Simulation summary

[PBEsol] AgCuGeS4Zn (space group No. 82): θD from elastic constants = 301.9 K
[PBEsol] ClS2TlZr (space group No. 11): θD from elastic constants = 174.3 K
[SevenNet-l3i5 (machine-learned potential)] AgAu3Pd4 (space group No. 166): θD from elastic constants = 221.2 K
[r2SCAN] AlKTe2 (space group No. 15): θD from elastic constants = 138.8 K
[LDA] F6HfZn (space group No. 163): θD from elastic constants = 316.8 K
[PBEsol] GeSi2Ti2V (space group No. 65): θD from elastic constants = 423.4 K
[HSE06] P3SSc4 (space group No. 65): θD from elastic constants = 583.6 K
[PBEsol] Ba2CCl2N2 (space group No. 12): θD from elastic constants = 211.2 K
[PBEsol] PtTa2Ti (space group No. 40): θD from elastic constants = 359.3 K
[LDA+SOC] AlN4Sc2Y (space group No. 156): θD from elastic constants = 518.7 K
[PBEsol] Mg2Hg2S3Se (space group Cmm2), on the lattice of Mg2Cd2S3Se: θD from elastic constants = 196.2 K
[HSE06] Ba2CuSe3 (space group No. 71): θD from elastic constants = 216.8 K
[r2SCAN] Ca2LaInSe2S2 (space group P2/m): θD from elastic constants = 266.4 K
[PBEsol] In4SnO8 (space group C2/m): θD from elastic constants = 307.9 K
[MACE-MPA-0 (machine-learned potential)] RbKBaSrI6 (space group R3): θD from elastic constants = 95.65 K
[PET-OMat-S (machine-learned potential)] Cu4Zn2Ge2Se5S3 (space group P1): θD from elastic constants = 289.8 K